First-principles data

hexagonal MoS₂(0001) deposited on rhombohedral AgInO₂(112̄0)
functional: r²SCAN+rVV10
work of interfacial separation: 0.49 J/m²
minimum interfacial distance: 2.80 Å
interfacial dipole energy: -0.12 eV

Ca₃TeSe₂ [P3̄m1, no. 164]
functional: r²SCAN
calculated band gap Eg: 1.5 eV

BaFe₂O₃(OH)₂·9H₂O [P1̄, no. 2]
functional: r²SCAN+U+rVV10
E_form: -1.3 eV atom⁻¹

Zr₂Ni₂AlSb [I4̄2d, no. 122]
functional: r²SCAN
energy above the ground-state hull: 0.0 meV atom⁻¹
atomization energy per atom: 5.24 eV atom⁻¹
density: 6.82 g cm⁻³
SOC-corrected formation energy: -0.764 eV atom⁻¹